DFT results

Crystal & Space group & System & Functional & Result \\
\hline
SrSnSb$_2$ & P4/mmm & - & r2SCAN+rVV10 & share of sunlight that a flat surface absorbs 21 %; plasmonic quality −ε1/ε2 at 633 nm 1.27; reflectance at 633 nm 79 %; transmittance of daylight through a film 10 nm thick 24 %; contrast of the reflectance between polarisations at 633 nm 6 points \\
Rb$_2$Cd$_3$SnBi$_4$ & P$\bar{4}$m2 & - & r2SCAN+rVV10 & share of sunlight that a flat surface absorbs 57 %; plasmonic quality −ε1/ε2 at 633 nm 0.00; reflectance at 633 nm 40 %; transmittance of daylight through a film 10 nm thick 23 %; contrast of the reflectance between polarisations at 633 nm 5 points; ratio of the second-greatest to the greatest of the three principal plasma energies 0.93 \\
hafnium tin carbide MAX phase & - & - & r2SCAN+rVV10 & share of sunlight that a flat surface absorbs 46 %; plasmonic quality −ε1/ε2 at 633 nm 0.00; reflectance at 633 nm 47 %; transmittance of daylight through a film 10 nm thick 28 %; contrast of the reflectance between polarisations at 633 nm 12 points; ratio of the second-greatest to the greatest of the three principal plasma energies 1 \\
WCoP$_2$ & P6$_3$/mmc & - & r2SCAN & share of sunlight that a flat surface absorbs 50 %; plasmonic quality −ε1/ε2 at 633 nm 0.00; reflectance at 633 nm 49 % \\
Mg5Ga3 & Pnma & - & r2SCAN & share of sunlight that a flat surface absorbs 18 %; plasmonic quality −ε1/ε2 at 633 nm 1.23; reflectance at 633 nm 81 %; transmittance of daylight through a film 10 nm thick 14 %; contrast of the reflectance between polarisations at 633 nm 3 points; ratio of the second-greatest to the greatest of the three principal plasma energies 0.92 \\
Y$_2$SnC & P6$_3$/mmc & - & r2SCAN+rVV10 & share of sunlight that a flat surface absorbs 49 %; plasmonic quality −ε1/ε2 at 633 nm 0.17; reflectance at 633 nm 54 %; transmittance of daylight through a film 10 nm thick 39 %; contrast of the reflectance between polarisations at 633 nm 28 points \\
B2 MgAu & Pm-3m & - & r2SCAN & share of sunlight that a flat surface absorbs 14 %; plasmonic quality −ε1/ε2 at 633 nm 2.26; reflectance at 633 nm 87 %; transmittance of daylight through a film 10 nm thick 23 %; contrast of the reflectance between polarisations at 633 nm 0 points; ratio of the second-greatest to the greatest of the three principal plasma energies 1 \\
Pd5HgSe & P4/mmm & - & r2SCAN & share of sunlight that a flat surface absorbs 37 %; plasmonic quality −ε1/ε2 at 633 nm 0.29; reflectance at 633 nm 62 %; transmittance of daylight through a film 10 nm thick 23 %; contrast of the reflectance between polarisations at 633 nm 0 points; mean ε2 of the transitions between bands from 800 to 2500 nm 50.0 \\
zvyagintsevite (Pd$_3$Pb) & - & - & r2SCAN & share of sunlight that a flat surface absorbs 34 %; plasmonic quality −ε1/ε2 at 633 nm 0.43; reflectance at 633 nm 71 %; transmittance of daylight through a film 10 nm thick 14 % \\
CaPd$_2$P$_2$ & I4/mmm & - & r2SCAN & share of sunlight that a flat surface absorbs 51 %; plasmonic quality −ε1/ε2 at 633 nm 0.00; reflectance at 633 nm 41 %; share of daylight that a film 10 nm thick passes 36 % \\
BaBiTe$_3$ & P4/nmm & - & r2SCAN & share of sunlight that a flat surface absorbs 40 %; plasmonic quality −ε1/ε2 at 633 nm 0.48; reflectance at 633 nm 59 %; transmittance of daylight through a film 10 nm thick 58 % \\
YNi$_2$O$_4$ & I4$_1$/a & wavelength: 633, thickness: 10 & r2SCAN & share of sunlight that a flat surface absorbs 75 %; transmittance of daylight through a film 10 nm thick 66 %; width of the hyperbolic range of photon energy 0.53 eV; contrast of the reflectance between polarisations at 633 nm 10 points \\